Calculated properties

1. monoclinic YTeBr (No. 11): r2SCAN+D4 total spin moment 0.00 μB/formula unit